Calculated properties

When V₅K₃S₁₀ [P1] is calculated with r²SCAN, the average electron effective mass is 4.80 m_0.

When Tm₂BaSe₄ [Pnma] is calculated with r2SCAN+rVV10 (remark: 4f levels left out), the energy above the convex hull is 0.0 meV per atom and the volumetric mass density is 6.77 g/cm^3.